| formula | symmetry | theory | volume per atom [Å^3/atom] |
|---|---|---|---|
| YGaTe3 | Cmc2_1, no. 36 | optB88-vdW | 35 |